[HSE06] GaNi2Co (P4/mmm), -1% strain applied along the [001] axis (remark: doubtful): volume per atom = 11.7 A^3/atom
[r²SCAN] Zr5Rh4Cu (P4/mmm): Zr 4d partial density of states at the Fermi level per eV per Zr atom = 0.96, Rh 4d partial density of states at the Fermi level per eV per Rh atom = 0.59, Cu 3d partial density of states at the Fermi level per eV per Cu atom = 0.24
[r²SCAN] AlGa2Fe6 (C2/m), neutral Al-on-Ga antisite defect (AlGa), periodic cell with 27 atoms: mean outward relaxation of the nearest neighbours around the defect = 0.003 Å, largest displacement magnitude among host-lattice atoms = 0.023 Å
[HSE06] Al3InSb4 (P3m1), +1% (11-20) biaxial strain: calculated bandgap energy = 1.15 eV
[r²SCAN] PtCa3NaO6 (R-3c): Pt local moment = 0.31 μB, O local moment = 0.09 μB
[HSE06] AlCuSeS (I2_12_12_1): phonon thermal conductivity in the direction of highest conductivity at 300 K from HSE06 Boltzmann transport calculations = 5.06 W/(m K), HSE06 isotope effect P = κ_pure/κ_nat − 1 on the lattice thermal conductivity at 300 K = 0.61 %
[r²SCAN] RuCoCaSi2 (I-4m2): 400–700 nm absorption cross section per volume of a sphere in water in the small-particle limit = 17 μm²/μm³, 700–1350 nm absorption cross section per volume of a sphere in water in the small-particle limit = 7.0 μm²/μm³
[r²SCAN] Ag6CaSr2 (P6/mmm): mean Bader atomic volume of strontium = 20.0 Å³, mean Bader atomic volume of calcium = 15.7 Å³, mean Bader atomic volume of silver = 28.9 Å³
[r2SCAN+rVV10] TiZrTe4 (P2/m), (001) surface: surface formation energy = 0.18 J m⁻²
[r2SCAN with HSE06 band edges] chalcopyrite SnZnN2, Zn-site Al (AlZn): E_CBM - E(+/0) = 0.01 eV
[r²SCAN] ZnRhBa2 (P2_1/m): 400–700 nm absorption cross section per volume of a sphere in water in the small-particle limit = 19 μm²/μm³, 700–1350 nm absorption cross section per volume of a sphere in water in the small-particle limit = 7.6 μm²/μm³
[r2SCAN+rVV10] ZrSnS3 (Pnma): dν/dP of the highest-wavenumber mode = 5.6 cm-1/GPa, −∂ln ν/∂ln V for the topmost phonon mode = 0.51, minimum Grüneisen coefficient of vibrational modes with wavenumbers of at least 50 cm-1 = -0.91, K0 = 30 GPa
[r²SCAN] MnNi4 (Immm): ΔEf = -0.09 eV/atom
[r²SCAN] InYSr (P4/nmm): ΔEf = -0.43 eV/atom
[r²SCAN] Cr5Rh (Cmmm): electron occupation of the 3d subshell per chromium atom = 5.0, centroid of the occupied Cr 3d PDOS (EF = 0) = -2.31 eV, electron occupation of the 4d subshell per rhodium atom = 8.3, centroid of the occupied Rh 4d PDOS (EF = 0) = -3.10 eV
[r2SCAN+rVV10] C10H11Cl4CuN3 (P-1): electron occupation of the 3d subshell per copper atom = 9.3, band center ε_3d − E_VBM of occupied Cu states = -1.93 eV, electron occupation of the 2p subshell per carbon atom = 2.6, band center ε_2p − E_VBM of occupied C states = -5.31 eV, electron occupation of the 2p subshell per nitrogen atom = 3.3, band center ε_2p − E_VBM of occupied N states = -6.65 eV
[r²SCAN] AuNi2Ti3 (P-3m1): Ti 3d partial density of states at the Fermi level per eV per Ti atom = 0.74, Ni 3d partial density of states at the Fermi level per eV per Ni atom = 0.33, Au 5d partial density of states at the Fermi level per eV per Au atom = 0.12
[HSE06] CaRaGe (P4/nmm): calculated minimum direct energy gap = 0.48 eV, calculated band gap in the presence of spin-orbit coupling = 0.39 eV, calculated spin-orbit-corrected direct band-gap energy = 0.39 eV
[PET-OMat-S (machine-learned potential)] Cu4NbZn (F-43m), lattice fixed to that of MgNbCu4 (remark: without LO-TO splitting): highest phonon wavenumber at q = 0 (without LO–TO splitting) = 329 cm-1
[r2SCAN+rVV10] an amorphous solid of 34.0% N, 66.0% Si by atoms, at 3.3 g/cm³ (remark: a learned potential made the glass; the glass is under strong stress): phonon heat capacity Cv(100 K) in the harmonic approximation = 0.223 kJ/(kg K), phonon heat capacity Cv(150 K) in the harmonic approximation = 0.379 kJ/(kg K), phonon heat capacity Cv(200 K) in the harmonic approximation = 0.510 kJ/(kg K), phonon heat capacity Cv(250 K) in the harmonic approximation = 0.614 kJ/(kg K), phonon heat capacity Cv(300 K) in the harmonic approximation = 0.697 kJ/(kg K), phonon heat capacity Cv(400 K) in the harmonic approximation = 0.814 kJ/(kg K)
[HSE06] TlCdRhBr6 (P312): lowest optical-branch frequency at the BZ center (negative for an imaginary mode) = 20.58 cm-1
[r²SCAN] AgPdY2 (P4/mmm), +2% (110) biaxial strain: calculated bandgap energy = 0.00 eV
[HSE06+SOC] CaTiTeO6 (P-31c), holes (remark: The holes are so heavy that they may hop rather than move in bands, which the calculation assumes): absolute Seebeck coefficient S(T = 600 K) at doping level N = 1e+18 cm⁻³ = 856 uV/K, absolute Seebeck coefficient S(T = 600 K) at doping level N = 1e+19 cm⁻³ = 657 uV/K, absolute Seebeck coefficient S(T = 600 K) at doping level N = 1e+20 cm⁻³ = 459 uV/K, absolute Seebeck coefficient S(T = 600 K) at doping level N = 1e+21 cm⁻³ = 259 uV/K
[r2SCAN+U+rVV10] Cs2WBr2Cl4 (I4/mmm): VB1–VB2 splitting in the spin channel of the VBM = 0.00 eV
[r2SCAN+U] Fe2O3 (I4_1/amd): magnetization M = 0.00 μ_B/atom; vs expt.: Fe2O3 (γ): saturation moment per atom 0.46 μB (0 K)
[r²SCAN] KNaSmTaO5 (P4/nmm): shear modulus of elasticity = 43 GPa, Young modulus = 110 GPa
[r2SCAN with HSE06 band edges] La2O2Se (P-3m1), La-site Mg (MgLa) (remark: further charges may be stable): number of unpaired spins in charge state 0 = 1, number of unpaired spins in charge state -1 = 0.00
[r2SCAN+rVV10 with HSE06 band edges] MgO(100)/BaSe3(100) heterojunction: band offset VBM(MgO) − VBM(BaSe3) = -0.942 eV, band offset CBM(MgO) − CBM(BaSe3) = 3.89 eV
[r2SCAN+U] VTaO4 (P2_1/c), (10-1) surface, top layer 2 O, then TaV, from the bulk band edges: surface electron affinity (EA) = 5.36 eV
[r2SCAN+rVV10] TaNi2(110)/TiGa3(001) stack: work of interfacial separation = 3.80 J m⁻², smallest cross-interface atomic separation = 2.46 Å, work function of TaNi2 minus that of TiGa3 = 0.58 eV
[r2SCAN+rVV10 with HSE06 band edges] cubic ZnS(111)A/YOF(0001) heterojunction: band offset VBM(ZnS) − VBM(YOF) = 2.12 eV, band offset CBM(ZnS) − CBM(YOF) = -1.13 eV
[r²SCAN] CuRhCoGe (F-43m): Co 3d partial density of states at the Fermi level per eV per Co atom = 0.46, Rh 4d partial density of states at the Fermi level per eV per Rh atom = 0.32, Cu 3d partial density of states at the Fermi level per eV per Cu atom = 0.15, Ge 4s partial density of states at the Fermi level per eV per Ge atom = 0.022, Ge 4p partial density of states at the Fermi level per eV per Ge atom = 0.19